Simulation summary

Compound & Symmetry & Functional & Remark & Result \\
\hline
Ge$_{2}$As$_{2}$Se$_{5}$ & P$\bar{3}$m1 & HSE06 + SOC & - & Seebeck coefficient along c at zero doping and T = 600 K 260 μV K⁻¹; Seebeck coefficient along c at zero doping and T = 900 K 221 μV K⁻¹ \\
CuCd2GaSe4 & I-42m & r2SCAN + SOC & The undoped crystal's own electrons and holes change the coefficient by 10 μV/K or more up to 10¹⁸ per cm³ at 600 K and up to 10¹⁹ at 900 K, and the second set's often at heavier doping and lower temperature too. Those values, of which some even have their sign reversed, hang on the gap, and on giving electrons and holes the same relaxation time. r2SCAN usually makes a gap too narrow. HSE06 gives these bands a gap of 1.29 eV & thermopower S (undoped, T = 300 K) -793 μV K⁻¹; thermopower S (undoped, T = 600 K) -387 μV K⁻¹; thermopower S (undoped, T = 900 K) -256 μV K⁻¹ \\
TiRhBi & F-43m & r2SCAN + SOC & The undoped crystal's own electrons and holes change the coefficient by 10 μV/K or more up to 10¹⁹ per cm³ at 900 K, and the second set's often at heavier doping and lower temperature too. Those values hang on the gap, and on giving electrons and holes the same relaxation time & thermopower S (undoped, T = 600 K) 268 μV K⁻¹; thermopower S (undoped, T = 900 K) 240 μV K⁻¹ \\
HgCdTe$_{2}$ & Cm & r2SCAN + SOC & The undoped crystal's own electrons and holes change the coefficient by 10 μV/K or more up to 10¹⁸ per cm³ at 300 K, up to 10¹⁹ at 600 K and up to 10²⁰ at 900 K, and the second set's often at heavier doping and lower temperature too. Those values, of which some even have their sign reversed, hang on the gap, and on giving electrons and holes the same relaxation time. r2SCAN usually makes a gap too narrow. HSE06 gives these bands a gap of 0.45 eV & undoped Seebeck coefficient along the best-conducting direction at 300 K -164 μV K⁻¹; undoped Seebeck coefficient along the best-conducting direction at 600 K -124 μV K⁻¹; undoped Seebeck coefficient along the best-conducting direction at 900 K -107 μV K⁻¹; 300 K undoped thermopower along the axis of second-highest σ -176 μV K⁻¹; 600 K undoped thermopower along the axis of second-highest σ -111 μV K⁻¹; 900 K undoped thermopower along the axis of second-highest σ -94 μV K⁻¹ \\
ZnMoN2 & P63mc & r2SCAN + SOC & The undoped crystal's own electrons and holes change the coefficient by 10 μV/K or more up to 10¹⁹ per cm³ at 300 K, up to 10²⁰ at 600 K and up to 10²⁰ at 900 K, and the second set's often at heavier doping and lower temperature too. Those values, of which some even have their sign reversed, hang on the gap, and on giving electrons and holes the same relaxation time. r2SCAN usually makes a gap too narrow. HSE06 gives these bands a gap of 0.53 eV & a-axis Seebeck coefficient α$_{a}$ (undoped, T = 300 K) -53 μV K⁻¹; a-axis Seebeck coefficient α$_{a}$ (undoped, T = 600 K) -56 μV K⁻¹; a-axis Seebeck coefficient α$_{a}$ (undoped, T = 900 K) -51 μV K⁻¹; Seebeck coefficient along c at zero doping and T = 600 K -147 μV K⁻¹; Seebeck coefficient along c at zero doping and T = 900 K -140 μV K⁻¹ \\
Sr$_{2}$Ca$_{3}$Sb$_{4}$ & P2$_{1}$/c & HSE06 + SOC & - & thermopower S (undoped, T = 300 K) -83 μV K⁻¹; thermopower S (undoped, T = 600 K) -108 μV K⁻¹; thermopower S (undoped, T = 900 K) -115 μV K⁻¹ \\
BaCaMgSb2 & Cmc21 & HSE06 + SOC & - & a-axis Seebeck coefficient α$_{a}$ (undoped, T = 300 K) -801 μV K⁻¹; a-axis Seebeck coefficient α$_{a}$ (undoped, T = 600 K) -476 μV K⁻¹; a-axis Seebeck coefficient α$_{a}$ (undoped, T = 900 K) -362 μV K⁻¹; intrinsic Seebeck coefficient along the b axis at 300 K 183 μV K⁻¹; intrinsic Seebeck coefficient along the b axis at 600 K 56 μV K⁻¹ \\
Ba$_{3}$SrSi$_{2}$ & Pmc2$_{1}$ & HSE06 + SOC & - & a-axis Seebeck coefficient α$_{a}$ (undoped, T = 600 K) -42 μV K⁻¹; a-axis Seebeck coefficient α$_{a}$ (undoped, T = 900 K) -80 μV K⁻¹; intrinsic Seebeck coefficient along the b axis at 300 K -145 μV K⁻¹ \\
HfTi2N4 & Cmcm & HSE06 + SOC & - & Seebeck coefficient along c at zero doping and T = 300 K 27 μV K⁻¹; Seebeck coefficient along c at zero doping and T = 600 K 44 μV K⁻¹; Seebeck coefficient along c at zero doping and T = 900 K 54 μV K⁻¹ \\
Ag2HgGeTe2S2 & C2 & HSE06 + SOC & - & undoped Seebeck coefficient along the best-conducting direction at 600 K -388 μV K⁻¹; undoped Seebeck coefficient along the best-conducting direction at 900 K -277 μV K⁻¹; 600 K undoped thermopower along the axis of second-highest σ -404 μV K⁻¹; 900 K undoped thermopower along the axis of second-highest σ -294 μV K⁻¹; Seebeck coefficient S of the undoped material at 600 K along the principal axis of lowest conductivity -496 μV K⁻¹; Seebeck coefficient S of the undoped material at 900 K along the principal axis of lowest conductivity -335 μV K⁻¹ \\
MgHgSe$_{2}$ & Cm & r2SCAN + SOC & The undoped crystal's own electrons and holes change the coefficient by 10 μV/K or more up to 10¹⁸ per cm³ at 900 K, and the second set's often at heavier doping and lower temperature too. Those values hang on the gap, and on giving electrons and holes the same relaxation time. r2SCAN usually makes a gap too narrow. HSE06 gives these bands a gap of 1.43 eV & undoped Seebeck coefficient along the best-conducting direction at 600 K -485 μV K⁻¹; undoped Seebeck coefficient along the best-conducting direction at 900 K -340 μV K⁻¹; 600 K undoped thermopower along the axis of second-highest σ -718 μV K⁻¹; 900 K undoped thermopower along the axis of second-highest σ -497 μV K⁻¹; Seebeck coefficient S of the undoped material at 600 K along the principal axis of lowest conductivity -742 μV K⁻¹; Seebeck coefficient S of the undoped material at 900 K along the principal axis of lowest conductivity -484 μV K⁻¹ \\